Within r²SCAN+rVV10, GaMgAgSe<sub>3</sub> (C222<sub>1</sub>) is found to have a ρ<sub>calc</sub> of 4.87 g cm⁻³, a decomposition energy (negative if stable) of 16 meV atom⁻¹ and an energy of cohesion of 3.51 eV per atom.

Within DFT-r2SCAN, Cu<sub>2</sub>Ni<sub>2</sub>La<sub>3</sub>Si<sub>4</sub> (Immm) is found to have an elastic modulus c<sub>44</sub> of 54.9 GPa, an elastic modulus c<sub>55</sub> of 52.0 GPa and an elastic modulus c<sub>66</sub> of 51.1 GPa.

Within r²SCAN+SOC, CoFe<sub>2</sub>Zr<sub>3</sub> (Cmmm) is found to have a m<sub>L</sub>(Co) with spins along the c direction of 0.051 μB and a m<sub>orb</sub>(Co) for M ∥ a of 0.050 μB.

cubic perovskite lead titanate was studied in DFT-r2SCAN (remark: doubtful), where its lowest optical phonon frequency at Γ (imaginary shown as negative) equals -169.7 cm^-1.

C3H13Cl2N3OPt (P-1) was studied in r²SCAN+rVV10, where its electron effective mass along a direction 2° from [100] equals 1.1 m₀, its m<sub>e</sub>* at 2° from the (010) plane normal equals 10 m₀ and its electron mass 6° off the c-axis equals 18 m₀.

Within DFT-r2SCAN, PdRh<sub>2</sub>CaC (P4/mmm) is found to have a bulk resistivity times mean free path along the axis where the product is largest of 40.8 ×10⁻¹⁶ Ω m².

KCu<sub>2</sub>S<sub>2</sub>O<sub>10</sub>H<sub>2</sub> (C2/m) was studied in DFT-r2SCAN, where its centroid of the K-projected phonon DOS equals 134 cm^-1, its centroid of the Cu-projected phonon DOS equals 227 cm^-1, its centroid of the H-projected phonon DOS equals 1683 cm^-1, its centroid of the S-projected phonon DOS equals 659 cm^-1 and its centroid of the O-projected phonon DOS equals 497 cm^-1.

Conduction electrons in potassium calcium carbonate fluoride (P-6m2) was studied in r²SCAN+SOC, where its max. power factor/τ (T = 300 K) equals 3.3 ×10¹⁰ W/(m K² s), its max. power factor/τ (T = 600 K) equals 9.2 ×10¹⁰ W/(m K² s) and its max. power factor/τ (T = 900 K) equals 17 ×10¹⁰ W/(m K² s).